Computed values

Within r²SCAN+rVV10, Tl3Sc3NpSe8 in R-3m, #166 is found to have a band centre from the valence band top (filled shells, Np 5f) of -1.23 eV, an electrons per atom (filled shells, Se 4p) of 4.6 and a band centre from the valence band top (filled shells, Se 4p) of -2.62 eV.